Calculated properties

Q: What does PBE give for InBSi [P6₃/mmc, no. 194]?
A: The cell volume is 107.2 Å³ and the number of formula units Z is 2.

Task: estimate the rev-vdW-DF2 result for trigonal Te [P3₂21, no. 154].
Answer: cell volume (3 atoms) 100.4 Å³

Task: estimate the SCAN+rVV10 result for In₂SeBr₂Cl₂ [Fmmm, no. 69].
Answer: cell volume (28 atoms) 881.8 Å³ and volume per atom 31.49 Å³

Task: estimate the r²SCAN result for HfNbCo₃Ga [R3m, no. 160].
Answer: cell volume (hexagonal axes) 254.5 Å³ and number of atoms in the cell 18

Task: estimate the r²SCAN result for BaOI [R3̄m, no. 166].
Answer: cell volume (hexagonal axes, Z = 6) 541.4 Å³ and volume per atom 30.08 Å³

Task: estimate the PBE result for AgCuIn₂Se₄ [Aem2, no. 39].
Answer: cell volume 873.9 Å³ and number of formula units Z 4

Q: What does PBEsol give for Ti₃Pt₂NiSi₃ [P3m1, no. 156]?
A: The cell volume (Z = 1) is 142.0 Å³ and the volume per atom is 15.78 Å³.

Task: estimate the PBEsol result for MoSi₂ [Fm3̄m, no. 225].
Answer: cell volume (Z = 4) 195.5 Å³

Task: estimate the r²SCAN result for Hf6CO [P-31c].
Answer: cell volume 281.9 Å³ and number of atoms in the cell 16

Q: What does MS2 give for skutterudite LaRu₄P₁₂?
A: The cell volume (34 atoms) is 523.3 Å³.

Q: What does r²SCAN give for CsNaCa₆Ge₂As₂ [P2/m, no. 10]?
A: The cell volume (24 atoms) is 803.8 Å³.

Q: What does r²SCAN+rVV10 give for MgSc₂Te₂I₄ [C2/m, no. 12]?
A: The cell volume (Z = 2) is 610.9 Å³ and the volume per atom is 33.94 Å³.

Task: estimate the r²SCAN result for Th₂Ni₂In [P4/mbm, no. 127].
Answer: cell volume 215.9 Å³ and number of atoms in the cell 10

Task: estimate the GFN1-xTB (tight binding) result for MoSSe [P3m1, no. 156] (remark: doubtful: it relaxed to a cell whose proportions differ from the given one's by over 8%).
Answer: cell volume 228.0 Å³ and number of atoms in the cell 12

Task: estimate the r²SCAN+SOC result for Ca₂LaS₃ [P3̄m1, no. 164].
Answer: cell volume (Z = 1) 143.4 Å³

Q: What does r²SCAN give for CeMn₂SiN [Cmcm, no. 63]?
A: The cell volume (Z = 4) is 302.2 Å³.

Task: estimate the r²SCANh result for SrIn₂S₄ [Fddd, no. 70].
Answer: cell volume (Z = 32) 5867 Å³

Q: What does PBE give for hexagonal perovskite NaBa₃Ru₂O₉ (remark: not the ground state)?
A: The cell volume (30 atoms) is 444.6 Å³.

Q: What does r²SCANh give for tetragonal Sr₂MgMoO₆?
A: The cell volume is 244.0 Å³, the number of atoms in the cell is 20 and the volume per atom is 12.20 Å³.

Task: estimate the r²SCAN result for Ni₂IrAu [P4/mmm, no. 123].
Answer: cell volume 53.20 Å³, number of formula units Z 1 and volume per atom 13.30 Å³

Task: estimate the r²SCAN result for Ta₉Nb₂ [C2/m, no. 12].
Answer: cell volume 398.2 Å³ and number of formula units Z 2

Q: What does PBE give for ErPtSb [F-43m]?
A: The cell volume (12 atoms) is 284.6 Å³.

Q: What does PBEsol give for InAl₂P₃ [Imm2, no. 44]?
A: The cell volume is 263.2 Å³, the number of formula units Z is 2 and the volume per atom is 21.93 Å³.

Q: What does PBE give for LuInO₃ [C2/m, no. 12]?
A: The cell volume (Z = 4) is 274.9 Å³.

Q: What does r²SCAN give for Li₂O [P6̄, no. 174]?
A: The cell volume (Z = 7) is 162.5 Å³ and the volume per atom is 7.740 Å³.

Q: What does r²SCAN give for BaMg₂Ge₂ [Fmmm, no. 69]?
A: The cell volume is 494.6 Å³ and the number of atoms in the cell is 20.

Q: What does r²SCAN+rVV10 give for BaAl₂As₂ [P2₁/c, no. 14]?
A: The cell volume is 516.0 Å³ and the number of atoms in the cell is 20.

Task: estimate the r²SCAN+rVV10 result for Ag₂HgGeTe₄ [I4̄2m, no. 121].
Answer: cell volume (16 atoms) 506.4 Å³ and volume per atom 31.65 Å³

Q: What does r²SCAN give for L10 FeNi?
A: The cell volume (Z = 1) is 22.32 Å³ and the volume per atom is 11.16 Å³.

Q: What does r²SCAN0 give for calcium ferrite-type CaAl₂O₄?
A: The cell volume is 258.7 Å³, the number of formula units Z is 4 and the volume per atom is 9.240 Å³.

Q: What does r²SCAN give for MgH(BH4) [I212121]?
A: The cell volume is 438.8 Å³ and the number of atoms in the cell is 28.

Task: estimate the MS-PBEl result for tetragonal BaTiO3 [P4mm].
Answer: cell volume 65.53 Å³, number of formula units Z 1 and volume per atom 13.11 Å³